{"formula": "γ-Ba4Ta2O9", "sg": "P63/m", "case": "holes", "xc": "HSE06 + SOC", "remark": "The holes are so heavy that they may hop rather than move in bands, which the calculation assumes", "maximum power factor divided by relaxation time at 300 K [×10¹⁰ W/(m K² s)]": 10, "maximum power factor divided by relaxation time at 600 K [×10¹⁰ W/(m K² s)]": 11, "maximum power factor divided by relaxation time at 900 K [×10¹⁰ W/(m K² s)]": 12}
{"formula": "cubic Rb2SnI6", "case": "holes", "xc": "HSE06 + SOC", "maximum PF/τ at 300 K with a Seebeck coefficient of at least 100 μV/K in magnitude [×10¹⁰ W/(m K² s)]": 6.8}
{"formula": "tetragonal WSi2", "sg": "I4/mmm", "case": "electrons as charge carriers", "xc": "HSE06 + SOC", "maximum power factor divided by relaxation time at 300 K [×10¹⁰ W/(m K² s)]": 0.0051, "maximum power factor divided by relaxation time at 600 K [×10¹⁰ W/(m K² s)]": 0.064, "maximum power factor divided by relaxation time at 900 K [×10¹⁰ W/(m K² s)]": 0.55}
{"formula": "YInSe2", "sg": "R-3m", "case": "holes", "xc": "HSE06 + SOC", "maximum power factor divided by relaxation time at 300 K [×10¹⁰ W/(m K² s)]": 2.2, "maximum power factor divided by relaxation time at 600 K [×10¹⁰ W/(m K² s)]": 6.1, "maximum power factor divided by relaxation time at 900 K [×10¹⁰ W/(m K² s)]": 11}